SrNi3 (space group P63/mmc, No. 194) by DFT-r2SCAN -> cell volume (Z = 2) 144.6 Å³
In5NP2Sb2 (space group R3m, No. 160) by PET-OMat-S (machine-learned potential) -> volume of the conventional unit cell (hexagonal axes, Z = 3) 837.7 Å³
K4Ta3NbO12 (space group Im-3m, No. 229) by MACE-MPA-0 (machine-learned potential) -> cell volume (40 atoms) 526.2 Å³
tetragonal PbTiO3 (space group P4mm) by DFT-PBEsol -> cell volume V (5 atoms) 63.44 Å³
AuBiAs6P8 (space group Pnma, No. 62) by DFT-r2SCAN -> cell volume 1576 Å³, number of atoms in the cell 64
CsNaSn2O3 (space group C2, No. 5) by MACE-MPA-0 (machine-learned potential) -> volume of the unit cell 729.7 Å³, number of formula units Z 4
RbLi2Sc3O6 (space group P63/mmc, No. 194) by r2SCAN+rVV10 -> unit cell volume (24 atoms) 274.8 Å³, volume per atom 11.45 Å³
beta-FeSO4 by rVV10 -> conventional cell volume (24 atoms) 289.2 Å³
IrSiS (space group P21/c, No. 14) by r2SCAN+rVV10 -> volume of the conventional unit cell 187.3 Å³, number of atoms in the cell 12
CaLuScO4 (space group Cmc21, No. 36) by DFT-PBEsol -> unit cell volume 346.6 Å³, number of formula units Z 4
PrTiO2S (space group P4/mmm, No. 123) by MACE-MPA-0 (machine-learned potential) (remark: not the ground state) -> volume of the conventional unit cell 75.53 Å³, number of atoms in the cell 5
Zr8Rh7Bi8 (space group F-43m, No. 216) by DFT-r2SCAN -> unit cell volume 2073 Å³, number of formula units Z 4, volume per atom 22.53 Å³
Ca2LaNbO6 (space group C2/m) by SevenNet-0 (machine-learned potential) -> unit cell volume 293.3 Å³, number of formula units Z 2, volume per atom 14.66 Å³
Ca2ZrTiO6 (space group I4/m, No. 87) by DFT-PBEsol -> volume of the conventional unit cell (20 atoms) 239.3 Å³, volume per atom 11.97 Å³
Nb2TaMo (space group Cmm2) by MACE-MPA-0 (machine-learned potential) -> conventional cell volume 140.9 Å³, number of formula units Z 2
Bi24O33(PO4)2 (space group P222, No. 16) by DFT-r2SCAN -> conventional cell volume 1073 Å³, number of formula units Z 1
Ca3BiPO7 (space group I4mm, No. 107) by MACE-MPA-0 (machine-learned potential) -> cell volume (Z = 2) 348.0 Å³, volume per atom 14.50 Å³
Ni3PdPt4Bi8 (space group P-3m1, No. 164) by PET-OMat-S (machine-learned potential) -> unit-cell volume 354.4 Å³, number of formula units Z 1
GeSc4Te7 (space group P-3m1, No. 164) by rVV10 -> cell volume V (Z = 1) 363.7 Å³
Ag3Te2 (space group P4mm) by r2SCAN+rVV10 -> unit cell volume 122.0 Å³, number of atoms in the cell 5, volume per atom 24.39 Å³
Nb (space group Im-3m) by revPBE -> unit cell volume 36.53 Å³, number of atoms in the cell 2, volume per atom 18.26 Å³
SrPd2Al (space group Pmmn, No. 59) by DFT-r2SCAN -> conventional cell volume (Z = 2) 177.3 Å³
Sc3LiIn3Si2 (space group P-62m) by AM05 -> cell volume V 169.3 Å³, number of formula units Z 1
B3NO6 (space group C2, No. 5) by DFT-r2SCAN -> volume of the unit cell (80 atoms) 1708 Å³, volume per atom 21.35 Å³
SrCu2O2 (space group I41/amd) by PET-OMAD-S (machine-learned potential) -> unit-cell volume 284.9 Å³, number of formula units Z 4, volume per atom 14.25 Å³
PtGaSn (space group F-43m, No. 216) by DFT-r2SCAN -> volume of the conventional unit cell (Z = 4) 239.9 Å³
Ru6TaMo5Ni4 (space group Fmm2, No. 42) by MACE-MPA-0 (machine-learned potential) -> unit cell volume 892.3 Å³, number of atoms in the cell 64
YBiV2O8 (space group I-4m2, No. 119) by rVV10 -> cell volume (24 atoms) 340.8 Å³
CaRhHgH (space group P-6m2, No. 187) by DFT-r2SCAN -> unit cell volume 68.12 Å³, number of formula units Z 1, volume per atom 17.03 Å³
MgTiO3 perovskite (space group Pnma, No. 62) by DFT-r2SCAN -> volume of the unit cell (Z = 4) 196.6 Å³
VCl3 (space group R-3, No. 148) by revPBE (remark: it relaxed far from the starting structure) -> conventional cell volume (hexagonal axes) 826.8 Å³, number of atoms in the cell 24
β-MgMoO4 (space group C2/m) by DFT-PBEsol -> conventional cell volume 642.0 Å³, number of atoms in the cell 48, volume per atom 13.37 Å³